Simulation summary

compound & symmetry & system & theory & remark & result & experimental value \\
\hline
monoclinic C18H18O4S2 & C2 & - & r2SCAN with spin–orbit coupling & - & spin splitting of the valence band 0.00 meV; conduction-band spin splitting 0.00 meV & - \\
rhombohedral ZnAl4As4Se & R3m & - & DD-RSH-CAM with spin-orbit coupling & - & calculated band gap 2.21 eV & - \\
orthorhombic HfRhSi2 & Pmn21 & - & AM05 & - & heat of formation -0.84 eV per atom & - \\
monoclinic YB3O6 (yttrium metaborate) & C2 & - & HSE06 & - & calculated band gap 6.87 eV & - \\
tetragonal Co3Bi & I4/mmm & - & PET-OMat-S (machine-learned potential) & without LO-TO splitting & highest phonon wavenumber at q = 0 (without LO–TO splitting) 219 cm^-1 & - \\
monoclinic Hg2SO4 (mercurous sulfate) & P2/c & V_S^{0} center, 28-atom cell, from the pure elements & r2SCAN+D3(BJ) & doubtful & E_f 9.10 eV & - \\
rhombohedral ZnAlAsS & R3m & - & r2SCAN shifted to the HSE06 gap & - & long-wavelength index of refraction 2.56; electronic part of the relative permittivity (εel) 6.53; refractive index at 589 nm 2.72; optical birefringence (λ → ∞) 0.004; birefringence Δn at 589 nm 0.004; threshold energy for direct absorption of 1 per micrometer 2.86 eV & - \\
monoclinic BaAlF5 (barium pentafluoroaluminate) & C2/c & - & r2SCAN & - & E above hull 44 meV atom⁻¹; E_coh 5.46 eV per atom; ρ 4.39 g/cm³ & BaAlF5 (α, orthorhombic, P212121): density 4.53 g/cm³ (powder) \\
tetragonal CaAg2Si2 & I4/mmm & - & MACE-MPA-0 (machine-learned potential) & - & average volume per atom 19.6 Å^3/atom & - \\
trigonal FeCoNi2(10-10) surface & P-3m1 & 8.5 Å film & r2SCAN & - & calculated band gap 0.00 eV & - \\
SiGe3 covered by a-Mg0.8Ta0.2O1.3 & - & - & r2SCAN with hybrid band edges & a learned potential made the glass; this method failed its lab check & electron barrier height 2.367 eV; hole barrier height 2.953 eV & - \\
cubic V3RuN & Pm-3m & - & r2SCAN & - & lowest zone-centre optic mode frequency (negative when imaginary) 108.1 cm^-1 & - \\
high-pressure δ-vanadium pentoxide & - & CB electrons & r2SCAN with spin–orbit coupling & - & Seebeck coefficient S at T = 600 K and doping concentration 1e+18 cm⁻³ -719 μV K⁻¹; Seebeck coefficient S at T = 600 K and doping concentration 1e+19 cm⁻³ -521 μV K⁻¹; Seebeck coefficient S at T = 600 K and doping concentration 1e+20 cm⁻³ -324 μV K⁻¹; Seebeck coefficient S at T = 600 K and doping concentration 1e+21 cm⁻³ -137 μV K⁻¹ & - \\
orthorhombic Rb4BiF & Cmcm & - & r2SCAN+rVV10 & - & hole mass along the a-axis 0.56 m_e; hole effective mass along b 2.2 m_e; mh* along c 3.3 m_e & - \\
BN & - & Ag migration by the interstitial mechanism, zinc-blende, charge +1 & HSE06 & this method missed its lab check & three-dimensional diffusion barrier 1.57 eV & - \\
orthorhombic FeSO3 (iron(II) sulfite) & Pnma & - & r2SCAN+U & - & mean Fe spin moment together with the spin it induces in its surroundings 4 Bohr magnetons & - \\